Calculated properties

PBEsol gives Ba2LaTaO6 [C2/m] (-2% biaxial strain in the (001) plane) a min. optical phonon freq. at Γ (imag. as negative) of 85.45 cm^-1, an average high-frequency dielectric constant of 4.765 and a long-wavelength index of refraction (isotropic average) of 2.183.
r2SCAN shifted to the HSE06 gap predicts that InPO4·H2O [P-1] has a lowest photon energy with direct absorption coefficient α_dir ≥ 1 μm⁻¹ of 6.39 eV, a calculated offset of the absorption onset above the band gap of 0.86 eV, a lowest photon energy with direct absorption coefficient α_dir ≥ 10 μm⁻¹ of 7.18 eV, a linear absorption coefficient (direct transitions, 589 nm) of 0.00 per μm and a limiting efficiency of a 0.5-micrometre-thick solar cell based on the direct absorption spectrum of 0.0 %.
r2SCAN with HSE06 band edges predicts that Mg_i in MgTe2O5 [Pbcn] (in the growth that favours it most) (remark: further charges may be stable) has a defect formation energy at the valence band maximum (q = +2) of 0.31 eV and a defect formation energy at the valence band maximum (q = 0) of 4.20 eV.
r²SCAN gives Sr2CaSbO6 [C2/m] a ħω_p of 0.99 eV, an rms band velocity at the Fermi level of 0.90 ×10⁵ m/s, a ρλ of 49.2 ×10⁻¹⁶ Ω m², a minimum plasma frequency of 0.88 eV, a maximum plasma frequency of 1.08 eV and a ρ × λ (best axis) of 40.2 ×10⁻¹⁶ Ω m².
WC predicts that Hf4Zr3Ti3Rh2 [R-3m] has a density of electronic states g(E) within roughly 0.4 eV on either side of the Fermi level of 1.167 states/eV per atom.
r²SCAN predicts that LuSeO3F [P2_1/m] has an atomic volume of 16.0 A^3/atom.
r²SCAN predicts that Au and In on each other's sites in AuIn2 [Fm-3m] (charge: 0) has a swap energy ΔE_swap for two nearby atoms of 1.36 eV.
r2SCAN+rVV10 gives β-Bi2O3(1 1 0) surface a surface energy σ of 0.57 J m⁻².
r²SCAN gives V15MoFe4 [P4/mmm] a net magnetization of 0.043 T and a DOS spin polarization at E_F of 20 %.
HISS predicts that Na2SnGeCl6 [R3] (remark: without LO-TO splitting) has a top zone-centre optical mode of 309 cm^-1.
r2SCAN+rVV10 gives amorphous Ge22Sb36S42 (remark: a learned potential made the glass) a vibrational specific heat (harmonic, T = 100 K) of 0.217 J/g·K, a vibrational specific heat (harmonic, T = 150 K) of 0.266 J/g·K, a vibrational specific heat (harmonic, T = 200 K) of 0.292 J/g·K, a vibrational specific heat (harmonic, T = 250 K) of 0.307 J/g·K, a vibrational specific heat (harmonic, T = 300 K) of 0.316 J/g·K and a vibrational specific heat (harmonic, T = 400 K) of 0.326 J/g·K.
r²SCAN predicts that CaHf2Pt2 [I4/mmm] has a single-crystal elastic constant C11 of 191 GPa, a single-crystal elastic constant C12 of 80.1 GPa, a single-crystal elastic constant C13 of 92.2 GPa, a single-crystal elastic constant C33 of 156 GPa, a single-crystal elastic constant C44 of 33.9 GPa and a single-crystal elastic constant C66 of 55.7 GPa.
HSE06 predicts that CaRhF5 [C2/c] has a calculated band gap of 3.12 eV.
r2SCAN+rVV10 gives the (001) surface of TlRe2O8 [P-1] a surface ionisation energy I at the semilocal level of 8.69 eV and a depth of the conduction band minimum below the vacuum level in semilocal DFT of 6.19 eV.
r²SCAN gives a neutral La vacancy in LaRuSn3 [Pm-3n] (site 2a at 0 0 0, La-rich) an E_form of 1.59 eV.
r2SCAN+rVV10 with HSE06 band edges gives O_P in AgIn2PSe2 [I-4m2] (in the growth that favours it most) (remark: further charges may be stable) a defect formation energy at the valence band maximum (q = 0) of 2.33 eV and a defect formation energy at the valence band maximum (q = -1) of 3.33 eV.
r²SCAN gives Ca3Y2C10 [Immm] a minimum ħω_p over polarizations of 3.01 eV, an E_p,mid/E_p,max of the three principal plasma energies of 0.75, a solar-weighted absorptance of a planar surface of 44 %, a light transmittance τ_v of a layer of thickness 10 nm under daylight illumination of 95 %, a plasmonic quality factor −ε_1/ε_2 at 633 nm of 1.28 and a power reflection coefficient at 633 nm of 53 %.
r2SCAN+rVV10 gives C8H11BO4 [P-1] a ΔE_f of -0.48 eV per atom.
r²SCAN gives Y6NiSn2 [P-62m] a density of states at the Fermi level of 0.62 per eV per atom.
SCAN0 gives Cd4SSe2Te [I-42m] an atomic volume of 28.9 A^3/atom.
r2SCAN+rVV10 with HSE06 band edges gives a ScAl3 (100) (Pm-3m)/Cu2CdSnS4 (001) (I-42m) Schottky contact (remark: this method failed a lab check: a barrier's change between two metals on one substrate) an n-SBH of -0.230 eV and a p-SBH of 1.30 eV.
PBEsol predicts that TiFe2GaC2 [P6_3/mmc] has a modulus of rigidity of 76 GPa and an elastic modulus of 204 GPa.
r²SCAN predicts that Sc5ZrIr4 [P4/mmm] (remark: metallic, and in good metals electrons carry most of the heat) has a Pugh's ratio B/G of 2.12, a longitudinal acoustic velocity of 4.60 km s⁻¹, a shear wave velocity of 2.48 km s⁻¹, an average sound velocity of 2.77 km s⁻¹, a θ_Debye of 314 K and a minimal lattice thermal conductivity (k_min) of 0.77 W m⁻¹ K⁻¹.
r²SCAN predicts that ZrPtZn2 [F-43m] has an occupation n_4d per Zr atom of 3.7, a zirconium 4d band centre (filled states only, Fermi level at zero) of -2.37 eV, an occupation n_5d per Pt atom of 9.0, a platinum 5d band centre (filled states only, Fermi level at zero) of -3.60 eV, an occupation n_3d per Zn atom of 10 and a zinc 3d band centre (filled states only, Fermi level at zero) of -7.38 eV.